r²SCAN gives Ti2W8Fe5 [P42/mnm] a net magnetization of 0.00 Bohr magnetons per atom.

r²SCAN predicts that Ag2CdSiSe3S [P1] has a net magnetization of 0.00 Bohr magnetons per atom.

TM gives CoNi5 [P-62m] (+2% biaxial strain in the (0001) plane, other dimensions held) a net magnetization of 0.86 Bohr magnetons per atom.

MS-PBEl gives MgCdCo2Ni2In2 [P-4m2] (at 4 GPa) a net magnetization of 0.33 Bohr magnetons per atom.

r2SCAN+rVV10 predicts that CuZn10Mn13Te24 [C222] has a net magnetization of 0.29 Bohr magnetons per atom.

r²SCAN gives Sc2BiAs [P63/mmc] a net magnetization of 0.00 Bohr magnetons per atom.

N12 predicts that BaIrAlO6 [P-31m] has a net magnetization of 0.02 Bohr magnetons per atom.

r2SCAN+U predicts that Al3CrO6 [R-3] has a net magnetization of 0.00 Bohr magnetons per atom.

TPSSh gives PbMnCdF6 [P312] a net magnetization of 0.56 Bohr magnetons per atom.

r²SCAN gives Y4HfN5 [R-3m] a net magnetization of 0.00 Bohr magnetons per atom.

r²SCAN gives NbGa3B2 [C2] a net magnetization of 0.00 Bohr magnetons per atom.

r2SCAN+rVV10 gives Ag2MnGeSe4 [Pmn21] a net magnetization of 0.00 Bohr magnetons per atom.

r²SCAN gives La3CrAl3Ge2 [P-62m] a net magnetization of 0.00 Bohr magnetons per atom.

r²SCAN gives MnCo2Ir [P4/mmm] a net magnetization of 2.17 Bohr magnetons per atom.

HSEsol predicts that AgInS2 [R-3m] has a net magnetization of 0.00 Bohr magnetons per atom.

r²SCAN gives Mn2Ru4SiGe [P4/mmm] (on the lattice of Mn2Co4SiGe) a net magnetization of 0.76 Bohr magnetons per atom.